Calculated properties

scandium indium aluminum nitride (Sc2InAlN4) (space group P4/mmm), (110) surface plane, 11.1 Å thin film; DFT-HSE06; surface energy σ 0.96 J/m^2
KNaNdO5Ta (001) (space group P4/nmm); DFT-r2SCAN; surface energy σ 0.64 J/m^2
intermetallic Zr2FePd (110) (space group P4/mmm), 4.5 Å thin film; PET-OMat-S (machine-learned potential); surface energy σ 1.30 J/m^2
B5P2AsSb2 (space group Imm2), (010) surface, 3.4 Å film; PET-OMAD-S+D3(BJ) (machine-learned potential); surface energy σ 1.28 J/m^2
C3MnN3Na (01-12) (space group R-3), outermost layer N, subsurface NaC; DFT-r2SCAN; surface energy σ 0.42 J/m^2
intermetallic Ag2Al (100) (space group P4/nmm), 8.6 Å thin film; DFT-HSE06 (remark: doubtful: it includes the strain energy of another functional's geometry); surface energy σ 0.89 J/m^2
CaAu3Ga (space group Pa-3), (100) surface, ending in Au over CaGa; DFT-r2SCAN; surface energy σ 0.88 J/m^2
Cu6Mn13Ga5Te24 (space group C222), (112) surface; r2SCAN+rVV10; surface energy σ 0.56 J/m^2
chromium niobium oxide (CrNb5O6) (space group P4/mmm), (100) surface plane; DFT-r2SCAN; surface energy σ 1.48 J/m^2
Ti3C2As (space group P63/mmc), (10-10) surface; DFT-r2SCAN; surface energy σ 1.78 J/m^2
As3Cd3Hg3Se12SnTl (4-3-11) (space group R3); r2SCAN+rVV10 (remark: perhaps lowered by a distortion); surface energy σ 0.50 J/m^2
yttrium zirconium nitride (YZr4N4) (space group I4/m), (110) surface plane, outermost layer half a plane of Y, subsurface ZrN; DFT-r2SCAN; surface energy σ 1.91 J/m^2
copper sulfate (CuSO4) (space group Pnma), (021) surface plane; r2SCAN+U+rVV10; surface energy σ 0.68 J/m^2
Ag8HfK8Mg8O32Sn7 (100) (space group P1); r2SCAN+rVV10 (remark: may be polar); surface energy σ 0.97 J/m^2
cadmium tin phosphide chalcopyrite (001); DFT-r2SCAN; surface energy σ 0.72 J/m^2
ordered HgS0.5Se0.5 (110) (space group I-42d), 8.5 Å thin film; DFT-PBEsol; surface energy σ 0.21 J/m^2
BaGa2Ge15In6Sr3 (11-20) (space group R3); DFT-r2SCAN (remark: perhaps lowered by a distortion); surface energy σ 0.67 J/m^2
GeSr4Te2 (010) (space group Pbam); r2SCAN+rVV10; surface energy σ 0.58 J/m^2
Pu2C3-type thorium sesquicarbide (211); DFT-r2SCAN; surface energy σ 1.50 J/m^2
NaMgScTe3 (space group R3m), (01-15) surface; DFT-r2SCAN (remark: perhaps lowered by a distortion); surface energy σ 0.38 J/m^2
BBiS4Sn (100) (space group P2_1), outermost layer half a plane of S, subsurface B; r2SCAN+rVV10; surface energy σ 0.27 J/m^2
SbTe5Y5 (101) (space group C2/m), outermost layer SbTe5Y5, subsurface SbTe5Y5; r2SCAN+rVV10; surface energy σ 0.60 J/m^2
intermetallic Nb5Cr4Fe (110) (space group P4/mmm), 8.6 Å thin film; r2SCAN+rVV10 (remark: doubtful: it includes the strain energy of another functional's geometry); surface energy σ 2.65 J/m^2
Mg3HfIr4 (space group Im-3m), (321) surface; DFT-r2SCAN; surface energy σ 2.28 J/m^2
strontium gold arsenide (SrAuAs) (space group P6_3/mmc), (10-13) surface plane; DFT-r2SCAN; surface energy σ 0.80 J/m^2
Bi2F4O (310) (space group C2/c); r2SCAN+rVV10; surface energy σ 0.56 J/m^2
scandium osmium aluminum silicide (Sc6Os7Al8Si8) (space group Fm-3m), (111) surface plane; DFT-r2SCAN; surface energy σ 1.73 J/m^2
Ge4Mo5Si12TaW2 (001) (space group P4/mmm); DFT-r2SCAN; surface energy σ 1.51 J/m^2
S48Sb17Sc15 (001) (space group P1); DFT-r2SCAN (remark: may be polar); surface energy σ 0.40 J/m^2
Mg3Se2Te (101) (space group Cc); r2SCAN+rVV10; surface energy σ 0.56 J/m^2